- potassium lanthanum sulfide [R-3m], +1.5% equibiaxial strain in (0001): DFT (LDA) (remark: without LO-TO splitting) ω_max(Γ) 240 cm^-1